NaLiZnSe2 in P3m1
functional: HSE06
unit cell volume (Z = 1): 105.9 Å³

Pb3Sn2Se5 in R-3m
functional: MACE-MPA-0 (machine-learned potential)
volume of the unit cell (hexagonal axes): 874.5 Å³
number of formula units Z: 3
volume per atom: 29.15 Å³

PtCu2Al in I-4m2
functional: PBEsol
conventional cell volume (8 atoms): 102.9 Å³
volume per atom: 12.86 Å³

SbSe in Cmce
functional: r²SCAN+D4
cell volume V (32 atoms): 898.2 Å³
volume per atom: 28.07 Å³

Ti3SnO8 in P-43m
functional: HSE06
unit cell volume: 115.6 Å³
number of atoms in the cell: 12

WSiO4 in Pnc2
functional: r2SCAN
unit cell volume: 111.4 Å³
number of atoms in the cell: 12

Ga2S5 in C2/c
functional: HSE06+D3
unit-cell volume: 1745 Å³
number of formula units Z: 12

Ag6AsPS8 in Pm
functional: r²SCAN+D4
cell volume V (16 atoms): 343.1 Å³

WOI3 in C2/m
functional: r²SCAN+rVV10
cell volume (20 atoms): 596.4 Å³

Ta3Nb2CN4 in P-6m2
functional: r2SCAN
cell volume (Z = 1): 109.3 Å³
volume per atom: 10.93 Å³

SrPd4Sb2 in P42/mnm
functional: r2SCAN
conventional cell volume (Z = 2): 282.2 Å³

SrCa3SiGeO8 in C2
functional: rigid-ion Morse (force field)
volume of the conventional unit cell: 402.3 Å³
number of formula units Z: 2

Ta2NbRu3 in P4/mmm
functional: PBEsol
cell volume V: 93.48 Å³
number of formula units Z: 1

Li2SnWO6 in P4/m
functional: PET-MAD-S 1.6 (machine-learned potential)
cell volume V (10 atoms): 112.6 Å³

Ru2AlGa3 in C2
functional: TM
volume of the unit cell: 166.0 Å³
number of formula units Z: 2

ScHBrCl in P63mc
functional: r²SCAN+rVV10
unit cell volume (Z = 2): 144.1 Å³
volume per atom: 18.01 Å³

Ni5GeO4(BO3)2 in P21/c
functional: r²SCAN+U
unit cell volume (Z = 2): 333.0 Å³

MgZn2S2Te in Imm2
functional: PET-OMat-S (machine-learned potential)
unit-cell volume: 290.8 Å³
number of atoms in the cell: 12

LiCd2AlSe4 in I-4
functional: PET-MAD-S 1.6 (machine-learned potential)
volume of the unit cell (Z = 2): 410.3 Å³
volume per atom: 25.64 Å³

La2GeI2 in C2/m
functional: r²SCAN+rVV10
cell volume V (Z = 2): 375.0 Å³

Sc3Ni8Bi in P3m1
functional: r2SCAN
conventional cell volume (12 atoms): 165.4 Å³
volume per atom: 13.78 Å³

CsCl-type MgPd in Pm-3m
functional: optB88-vdW
volume of the unit cell (2 atoms): 31.81 Å³
volume per atom: 15.91 Å³

WMo3S6Se2 in Imm2
functional: GFN1-xTB (tight binding)
remark: doubtful: it relaxed to a cell whose proportions differ from the given one's by over 8%
unit cell volume: 432.6 Å³
number of formula units Z: 2
volume per atom: 18.02 Å³

AgMnF4 in P-43m
functional: PBEsol
unit cell volume (Z = 1): 104.7 Å³

RuB in P-6m2
functional: TM
cell volume: 19.98 Å³
number of atoms in the cell: 2
volume per atom: 9.992 Å³

CaCo5O10 in C2/c
functional: r²SCAN+U
volume of the unit cell (Z = 4): 745.6 Å³

zinc-blende SiC
functional: PET-MAD-S 1.6+D3(BJ) (machine-learned potential)
unit-cell volume: 81.89 Å³
number of atoms in the cell: 8

CsAcSeS in P2/m
functional: r²SCAN+D3(BJ)-ATM
cell volume V (Z = 2): 291.7 Å³
volume per atom: 36.46 Å³

Au2SiSe3 in Cmc21
functional: PBEsol
volume of the conventional unit cell: 606.5 Å³
number of formula units Z: 4
volume per atom: 25.27 Å³

HfZr4In in Cmmm
functional: r²SCAN+SOC
cell volume V: 271.0 Å³
number of atoms in the cell: 12

In4P3Sb in R3m
functional: r2SCAN
unit cell volume (hexagonal axes): 671.5 Å³
number of formula units Z: 3

Sn9C in R3m
functional: GFN1-xTB (tight binding)
unit cell volume (hexagonal axes, 30 atoms): 882.0 Å³